First-principles data

Task: estimate the WC result for orthorhombic KAlS2 (Ama2).
Answer: ΔE_f -1.28 eV per atom

Q: What does r²SCAN + spin-orbit coupling give for orthorhombic NiPt4Al (Cmmm)?
A: The magnetocrystalline anisotropy coefficient is 0.47 MJ/m³, the magnetocrystalline anisotropy energy is 0.25 meV per magnetic atom and the spin-only magnetisation is 0.18 T.

Task: estimate the r²SCAN+U+rVV10 result for triclinic FeSeCl7 (P1).
Answer: average atomic basin volume of iron from Bader analysis 11.3 Å3, average atomic basin volume of selenium from Bader analysis 14.8 Å3 and average atomic basin volume of chlorine from Bader analysis 30.4 Å3

Task: estimate the DFT-PBEsol result for the (110) facet of tetragonal V3W3N4 (P4mm) (film 4.1 angstroms in thickness).
Answer: electronic density of states near the Fermi level (within about 0.2 eV) 0.707 states/eV per atom

Q: What does DFT-HSE06 give for CsNaAg2Se2 (P-3m1)?
A: The mass per unit volume is 5.385 g/cc, the average nearest-neighbor distance ⟨d_NN⟩ is 2.910 Å, the cell length a is 4.579 Å, the cell parameter along the c axis is 8.994 Å and the mean distance d_avg of the 12 nearest atoms from the Cs site is 3.818 Å.

Task: estimate the r²SCAN+U result for rhombohedral TlFe(CO3)2 (R-3).
Answer: average atomic basin volume of thallium from Bader analysis 30.1 Å3, average atomic basin volume of iron from Bader analysis 7.6 Å3, average atomic basin volume of carbon from Bader analysis 3.2 Å3 and average atomic basin volume of oxygen from Bader analysis 14.2 Å3

Task: estimate the r²SCAN with HSE06 band edges result for TiNi3 on top of AlGaN2(000-1) (remark: this method failed its lab check).
Answer: E_c − E_F at the interface 2.52 eV and E_F − E_v at the interface 1.66 eV

Q: What does r²SCAN+rVV10 give for orthorhombic FrGdHgS3 (Cmcm)?
A: The Néel temperature is 3.1 K, the T_MF is 7.9 K, the paramagnetic Curie–Weiss temperature is -8.5 K, the bandwidth of spin-wave excitations is 0.58 meV and the spin-wave velocity v_sw (maximum) is 0.29 km s⁻¹.

Q: What does DFT-r2SCAN give for substitutional Tl on the Si site at the GaP/Si(001) interface (0.84 x 10^14 cm^-2)?
A: The energy of segregation from the silicon interior to the interface is -0.70 eV.

Q: What does DFT-r2SCAN give for Ni7Rh2Cu (P-1)?
A: The electric field gradient V_zz at Rh is 0.93 ×10²¹ V/m², the Rh quadrupolar asymmetry parameter η_Q is 0.44, the electric field gradient V_zz at Cu is 0.44 ×10²¹ V/m², the Cu quadrupolar asymmetry parameter η_Q is 0.24, the magnitude of the Cu quadrupole coupling constant is 2.32 MHz and the highest Cu NQR frequency is 1.17 MHz.

Task: estimate the DFT-r2SCAN result for hexagonal ZrNbAs2 (P63mc).
Answer: electronic density of states near the Fermi level (within about 0.2 eV) 0.515 states/eV per atom

Q: What does r²SCAN+rVV10 give for P213 ZrOS(100) on F-43m AlAs(100), fit 2?
A: The work of separation is 2.58 J m⁻², the shortest interfacial contact distance is 1.81 Å and the interfacial dipole is -2.31 eV.

Q: What does r²SCAN+rVV10 give for P-4m2 AlInAs2(100) [zincblende (110)] on Fd-3m Bi2Sn2O7(110)?
A: The work of separation is 0.90 J m⁻², the shortest interfacial contact distance is 1.75 Å and the interfacial dipole is -0.03 eV.

Q: What does r²SCAN+U give for cubic UVF6 (Fm-3m)?
A: The energy above the convex hull is 53 meV/atom and the mass per unit volume is 4.34 g/cc.

Task: estimate the r²SCAN with HSE06 band edges result for the N_S defect in orthorhombic SrY2S4 (Pnma) (multiplicity 4, Wyckoff letter c, fractional position 0.48, 0.25, 0.28).
Answer: (3+/2+) thermodynamic transition level above the valence band edge 0.25 eV and (3+/2+) thermodynamic transition level below the conduction band edge 2.52 eV

Task: estimate the HSE06 + spin-orbit coupling result for holes in GaSbO4 (Cmmm).
Answer: thermoelectric power (TEP) at 900 K with doping of 1e+18 per cubic centimetre 699 uV/K, thermoelectric power (TEP) at 900 K with doping of 1e+19 per cubic centimetre 502 uV/K, thermoelectric power (TEP) at 900 K with doping of 1e+20 per cubic centimetre 307 uV/K and thermoelectric power (TEP) at 900 K with doping of 1e+21 per cubic centimetre 142 uV/K